Formula; Symmetry; Case; Functional; Remark; Result
GdNpO5; C2/c; -; r2SCAN; -; Curie–Weiss temperature -1.3 K
Ca2Ag12Al5; R-3m; -; r2SCAN; -; "interband ε2 at 0.5 eV 92; interband ε2 at 0.75 eV 90; interband ε2 at 1 eV 70; interband ε2 at 1.25 eV 43; interband ε2 at 1.5 eV 28; interband ε2 at 2 eV 12"
C8H12N2O8Zn; P2_1/c; -; r²SCAN+rVV10; -; electron band mass 17.00 m₀
C26H20N4O18Tb2; P-1; -; HSE06; 4f levels left out; calculated lowest direct bandgap 4.44 eV
Hf3Te2; I4/mmm; -; HSE06; -; calculated band gap in the presence of spin-orbit coupling 0.00 eV
NaAlP2S6; Fdd2; -; r2SCAN; signs depend on the cell's orientation; "piezoelectric coefficient d15 -8.1 pC/N; piezoelectric coefficient d24 3.5 pC/N; piezoelectric coefficient d31 -6.4 pC/N; piezoelectric coefficient d32 3.3 pC/N; piezoelectric coefficient d33 1.4 pC/N"
HfSn2PtS8; C2/m; +1.5% biaxial strain in the (100) plane; r2SCAN; -; min. optical phonon freq. at Γ (imag. as negative) -27.79 cm⁻¹
ordered Hg0.2Cd0.8Se0.2Te0.8; R3m; +0.75% biaxial strain in the (0001) plane; PBEsol; without LO-TO splitting; highest Γ-point phonon frequency 179 cm⁻¹
cubic perovskite CsCaCl3; Pm-3m; -; PBE; -; E_form -2.33 eV per atom
Y3PO3; C2/m; -; r2SCAN; without LO-TO splitting; highest Γ-point phonon frequency 580 cm⁻¹
Ti3TaMn4; Pmmm; -; r2SCAN; -; "saturation magnetization 0.26 T; degree of spin polarisation at the Fermi energy -66 %"
Hf2ZrS6; C2/m; -; r²SCAN+rVV10; -; electron band mass 0.52 m₀